DFT results

r2SCAN + spin-orbit coupling gives conduction-band electrons in cubic Ir$_3$Ge$_7$ (iridium germanide) (No. 229) (remark: The undoped crystal's own electrons and holes change the coefficient by 10 μV/K or more up to 10²⁰ per cm³ at 300 K, up to 10²¹ at 600 K and up to 10²¹ at 900 K, and the second set's often at heavier doping and lower temperature too. Those values, of which some even have their sign reversed, hang on the overlap, and on giving electrons and holes the same relaxation time. HSE06 gives these bands no gap) a Seebeck coefficient at 300 K (doping 1e+18 per cm³) of 38 μV/K, a Seebeck coefficient at 300 K (doping 1e+19 per cm³) of 38 μV/K, a Seebeck coefficient at 300 K (doping 1e+20 per cm³) of 36 μV/K and a Seebeck coefficient at 300 K (doping 1e+21 per cm³) of -21 μV/K. HSE06 + spin-orbit coupling gives holes in ThGeO4 (I41/amd) a Seebeck coefficient at 300 K (doping 1e+18 per cm³) of 713 μV/K, a Seebeck coefficient at 300 K (doping 1e+19 per cm³) of 515 μV/K, a Seebeck coefficient at 300 K (doping 1e+20 per cm³) of 320 μV/K and a Seebeck coefficient at 300 K (doping 1e+21 per cm³) of 143 μV/K. r2SCAN + spin-orbit coupling predicts that mobile holes (h⁺) in monoclinic BaPd$_2$Se$_4$ (barium palladium selenide) (No. 11) (remark: The undoped crystal's own electrons and holes change the coefficient by 10 μV/K or more up to 10¹⁸ per cm³ at 600 K and up to 10¹⁹ at 900 K, and the second set's often at heavier doping and lower temperature too. Those values, of which some even have their sign reversed, hang on the gap, and on giving electrons and holes the same relaxation time. r2SCAN usually makes a gap too narrow. HSE06 gives these bands a gap of 1.09 eV) has a Seebeck coefficient at 300 K (doping 1e+18 per cm³) of 569 μV/K, a Seebeck coefficient at 300 K (doping 1e+19 per cm³) of 372 μV/K, a Seebeck coefficient at 300 K (doping 1e+20 per cm³) of 190 μV/K and a Seebeck coefficient at 300 K (doping 1e+21 per cm³) of 88 μV/K. r2SCAN + spin-orbit coupling gives mobile holes (h⁺) in monoclinic La$_3$YSc$_4$O$_{12}$ (lanthanum yttrium scandium oxide) (No. 6) a Seebeck coefficient at 300 K (doping 1e+18 per cm³) of 714 μV/K, a Seebeck coefficient at 300 K (doping 1e+19 per cm³) of 516 μV/K, a Seebeck coefficient at 300 K (doping 1e+20 per cm³) of 323 μV/K and a Seebeck coefficient at 300 K (doping 1e+21 per cm³) of 150 μV/K. HSE06 + spin-orbit coupling predicts that electrons in CuTaS3 (Pnma) has a Seebeck coefficient at 300 K (doping 1e+18 per cm³) of -628 μV/K, a Seebeck coefficient at 300 K (doping 1e+19 per cm³) of -430 μV/K, a Seebeck coefficient at 300 K (doping 1e+20 per cm³) of -236 μV/K and a Seebeck coefficient at 300 K (doping 1e+21 per cm³) of -57 μV/K. r2SCAN + spin-orbit coupling predicts that conduction-band electrons in luneburgite Mg$_3$[BPO$_4$(OH)$_3$]$_2$·6H$_2$O has a Seebeck coefficient at 300 K (doping 1e+18 per cm³) of -409 μV/K, a Seebeck coefficient at 300 K (doping 1e+19 per cm³) of -218 μV/K and a Seebeck coefficient at 300 K (doping 1e+20 per cm³) of -72 μV/K. HSE06 + spin-orbit coupling predicts that holes in SrIn2N2 (P63/mmc) has a Seebeck coefficient at 300 K (doping 1e+18 per cm³) of 489 μV/K, a Seebeck coefficient at 300 K (doping 1e+19 per cm³) of 292 μV/K and a Seebeck coefficient at 300 K (doping 1e+20 per cm³) of 113 μV/K. HSE06 + spin-orbit coupling gives holes in AuSb2S2 (P21/m) a Seebeck coefficient at 300 K (doping 1e+18 per cm³) of 2 μV/K, a Seebeck coefficient at 300 K (doping 1e+19 per cm³) of 2 μV/K, a Seebeck coefficient at 300 K (doping 1e+20 per cm³) of 2 μV/K and a Seebeck coefficient at 300 K (doping 1e+21 per cm³) of 2 μV/K. r2SCAN + spin-orbit coupling gives conduction-band electrons in monoclinic AsSe$_2$ (No. 12) (remark: The undoped crystal's own electrons and holes change the coefficient by 10 μV/K or more up to 10¹⁹ per cm³ at 900 K, and the second set's often at heavier doping and lower temperature too. Those values hang on the gap, and on giving electrons and holes the same relaxation time. r2SCAN usually makes a gap too narrow. HSE06 gives these bands a gap of 1.08 eV) a Seebeck coefficient at 300 K (doping 1e+18 per cm³) of -404 μV/K, a Seebeck coefficient at 300 K (doping 1e+19 per cm³) of -214 μV/K, a Seebeck coefficient at 300 K (doping 1e+20 per cm³) of -73 μV/K and a Seebeck coefficient at 300 K (doping 1e+21 per cm³) of -38 μV/K. r2SCAN + spin-orbit coupling gives mobile holes (h⁺) in orthorhombic Mg$_2$InVN$_4$ (magnesium indium vanadium nitride) (No. 31) a Seebeck coefficient at 300 K (doping 1e+18 per cm³) of 663 μV/K, a Seebeck coefficient at 300 K (doping 1e+19 per cm³) of 465 μV/K, a Seebeck coefficient at 300 K (doping 1e+20 per cm³) of 273 μV/K and a Seebeck coefficient at 300 K (doping 1e+21 per cm³) of 102 μV/K. HSE06 + spin-orbit coupling predicts that conduction-band electrons in tetragonal KSrAsO$_4$·8H$_2$O (No. 109) has a Seebeck coefficient at 300 K (doping 1e+18 per cm³) of -412 μV/K, a Seebeck coefficient at 300 K (doping 1e+19 per cm³) of -220 μV/K and a Seebeck coefficient at 300 K (doping 1e+20 per cm³) of -72 μV/K. HSE06 + spin-orbit coupling predicts that holes in Cr2ZrO8 (P-3m1) has a Seebeck coefficient at 300 K (doping 1e+18 per cm³) of 786 μV/K, a Seebeck coefficient at 300 K (doping 1e+19 per cm³) of 588 μV/K, a Seebeck coefficient at 300 K (doping 1e+20 per cm³) of 390 μV/K and a Seebeck coefficient at 300 K (doping 1e+21 per cm³) of 198 μV/K. r2SCAN + spin-orbit coupling predicts that mobile holes (h⁺) in tetragonal CuBO$_2$ (No. 122) (remark: The undoped crystal's own electrons and holes change the coefficient by 10 μV/K or more up to 10¹⁹ per cm³ at 900 K, and the second set's often at heavier doping and lower temperature too. Those values, of which some even have their sign reversed, hang on the gap, and on giving electrons and holes the same relaxation time. r2SCAN usually makes a gap too narrow. HSE06 gives these bands a gap of 2.85 eV; The holes are so heavy that they may hop rather than move in bands, which the calculation assumes) has a Seebeck coefficient at 300 K (doping 1e+18 per cm³) of 831 μV/K, a Seebeck coefficient at 300 K (doping 1e+19 per cm³) of 633 μV/K, a Seebeck coefficient at 300 K (doping 1e+20 per cm³) of 436 μV/K and a Seebeck coefficient at 300 K (doping 1e+21 per cm³) of 244 μV/K. HSE06 + spin-orbit coupling predicts that mobile holes (h⁺) in rhombohedral SnP$_2$S$_6$ (No. 146) has a Seebeck coefficient at 300 K (doping 1e+18 per cm³) of 646 μV/K, a Seebeck coefficient at 300 K (doping 1e+19 per cm³) of 448 μV/K, a Seebeck coefficient at 300 K (doping 1e+20 per cm³) of 252 μV/K and a Seebeck coefficient at 300 K (doping 1e+21 per cm³) of 95 μV/K. HSE06 + spin-orbit coupling predicts that electrons in GeSeS (Pmm2) has a Seebeck coefficient at 300 K (doping 1e+18 per cm³) of -351 μV/K, a Seebeck coefficient at 300 K (doping 1e+19 per cm³) of -174 μV/K, a Seebeck coefficient at 300 K (doping 1e+20 per cm³) of -73 μV/K and a Seebeck coefficient at 300 K (doping 1e+21 per cm³) of -30 μV/K. r2SCAN + spin-orbit coupling predicts that electrons in Pd3S (Cmcm) (remark: The undoped crystal's own electrons and holes change the coefficient by 10 μV/K or more up to 10²¹ per cm³ at 300 K, up to 10²¹ at 600 K and up to 10²¹ at 900 K, and the second set's often at heavier doping and lower temperature too. Those values, of which some even have their sign reversed, hang on the overlap, and on giving electrons and holes the same relaxation time. r2SCAN can close a real gap. HSE06 gives these bands no gap) has a Seebeck coefficient at 300 K (doping 1e+18 per cm³) of 1 μV/K, a Seebeck coefficient at 300 K (doping 1e+19 per cm³) of 0 μV/K, a Seebeck coefficient at 300 K (doping 1e+20 per cm³) of -1 μV/K and a Seebeck coefficient at 300 K (doping 1e+21 per cm³) of -16 μV/K.